PBEsol, harmonic gives YGeB (I41md) (element: Ge) a DFT-PBEsol per-axis ⟨u²⟩^(1/2) of Ge at T = 298 K of 0.062 Å.